First-principles data

PBEsol gives cubic ScPt₂Ga intermetallic (space group Fm3̄m, no. 225) a cell volume V (Z = 4) of 253.5 Å³.
HSE06 predicts that bcc Si (space group Im-3m) has a cell volume V of 28.63 Å³ and a number of atoms in the cell of 2.
SevenNet-l3i5 (machine-learned potential) predicts that Pt2Ni (space group I41/amd) has a cell volume V (Z = 8) of 341.3 Å³.
r2SCAN gives monoclinic NaCuMn₄Te₆ (sodium copper manganese telluride) (space group Cm, no. 8) a cell volume V of 754.6 Å³ and a number of atoms in the cell of 24.
r2SCAN+SOC gives orthorhombic TaV₃WRu intermetallic (space group Imm2, no. 44) a cell volume V of 346.9 Å³, a number of atoms in the cell of 24 and a volume per atom of 14.45 Å³.
vdW-DF2 predicts that cubic Cs₃SO₄F (space group P4̄3m, no. 215) has a cell volume V (9 atoms) of 211.2 Å³.
EAM (force field) predicts that TaMo (space group I41/amd) has a cell volume V (16 atoms) of 266.2 Å³.
PET-OMAD-S (machine-learned potential) predicts that trigonal NbMoAlC (niobium molybdenum aluminum carbide) (space group P3̄m1, no. 164) has a cell volume V of 109.5 Å³, a number of formula units Z of 2 and a volume per atom of 13.69 Å³.
PET-MAD-S 1.6 (machine-learned potential) predicts that TiPd (space group R-3m) has a cell volume V (hexagonal axes) of 93.02 Å³ and a number of atoms in the cell of 6.
r2SCAN predicts that rhombohedral Cd₄MgS₂Te₃ (space group R3m, no. 160) has a cell volume V (hexagonal axes) of 920.6 Å³ and a number of atoms in the cell of 30.
r2SCAN+rVV10 gives trigonal Ag₂Sr₄C₆Se₅ (space group P321, no. 150) a cell volume V (Z = 1) of 350.5 Å³ and a volume per atom of 20.62 Å³.
LDA gives Cr2NiZn (space group P4/mmm) a cell volume V (4 atoms) of 44.35 Å³.
PBEsol predicts that tetragonal ceria (space group I4₁/amd, no. 141) has a cell volume V of 214.3 Å³ and a number of atoms in the cell of 12.
PBEsol predicts that cubic Re₃SnC (rhenium tin carbide) (space group Pm3̄m, no. 221) has a cell volume V (Z = 1) of 69.72 Å³.
PBEsol gives hexagonal TiHfCSb (space group P6₃mc, no. 186) a cell volume V of 126.0 Å³ and a number of atoms in the cell of 8.
PBE+D3(BJ) gives 3R-MoSSe a cell volume V (hexagonal axes, Z = 3) of 164.7 Å³.
TM gives monoclinic CsAgO₂ (cesium silver oxide) (space group C2/c, no. 15) a cell volume V (16 atoms) of 381.2 Å³.
PBEsol gives rhombohedral La₂Ru₃Mn intermetallic (space group R3̄m, no. 166) a cell volume V (hexagonal axes, Z = 3) of 325.3 Å³ and a volume per atom of 18.07 Å³.
MACE-MPA-0 (machine-learned potential) gives tetragonal lead iron tantalate (space group P4/mmm, no. 123) (remark: not the ground state) a cell volume V of 132.8 Å³ and a number of formula units Z of 1.
HSE12 gives tetragonal Al₂Ir₂FeMnTi₂ (space group P4̄m2, no. 115) (remark: doubtful: the cell isn't fully relaxed) a cell volume V (8 atoms) of 111.5 Å³.
r2SCAN gives Ca2Mg2Hg (space group I4/mmm) a cell volume V of 301.9 Å³, a number of formula units Z of 2 and a volume per atom of 30.19 Å³.
r2SCAN+rVV10 gives NaAg3ZrSe4 (space group P-43m) a cell volume V of 245.7 Å³ and a number of formula units Z of 1.
r2SCAN predicts that trigonal Sc₃ZrAl₈ intermetallic (space group P3m1, no. 156) has a cell volume V of 214.2 Å³ and a number of formula units Z of 1.
r2SCAN+D3 predicts that fcc aluminum has a cell volume V of 62.44 Å³ and a number of atoms in the cell of 4.
PBEsol gives PbTi2HfO6 (space group P4/mmm) a cell volume V (Z = 1) of 114.9 Å³.
r2SCAN+U predicts that tetragonal LiCoVF₆ (lithium cobalt vanadium fluoride) (space group P4₂nm, no. 102) has a cell volume V of 199.3 Å³ and a number of atoms in the cell of 18.
PBEsol predicts that tetragonal Al₃PAs₂ (space group I4̄m2, no. 119) has a cell volume V (12 atoms) of 264.8 Å³.
PBEsol gives rhombohedral ordered In₀.₄Ga₀.₆Sb (space group R3m, no. 160) a cell volume V (hexagonal axes) of 930.0 Å³, a number of atoms in the cell of 30 and a volume per atom of 31.00 Å³.
r2SCAN predicts that tetragonal Sc₂MgCrC (scandium magnesium chromium carbide) (space group P4/mmm, no. 123) has a cell volume V (Z = 1) of 85.90 Å³ and a volume per atom of 17.18 Å³.
r2SCAN predicts that tetragonal PdAc₂O₄ (palladium actinium oxide) (space group I4/mmm, no. 139) has a cell volume V of 226.5 Å³ and a number of atoms in the cell of 14.
r2SCAN-L predicts that cubic indium bismuthide (space group F4̄3m, no. 216) has a cell volume V (8 atoms) of 314.8 Å³.
PBEsol gives tetragonal Mg₃Y₂Lu intermetallic (space group P4/mmm, no. 123) a cell volume V (6 atoms) of 156.0 Å³.